ZrNbCN (P4/nmm, tetragonal) by r²SCAN => total magnetic moment 0.00 μB/formula unit
Nb₂CoAl₄ (Cm, monoclinic) by MS-PBEl (remark: another spin order may be lower) => magnetic moment 1.49 μB per formula unit
PbCuOsO₅ (C2/c, monoclinic) by r²SCAN => total magnetic moment per formula unit 0.00 μB
RbPt3In5Ga (Pmmn) by r²SCAN => net moment 0.00 μB per formula unit